First-principles data

| Crystal | Symmetry | Method | Remark | Spin polarization ratio at the Fermi energy (absolute value) [%] |
|---|---|---|---|---|
| BiNbSe4 | P3 | r2SCAN+rVV10 | the magnetic order is undecided | 62 |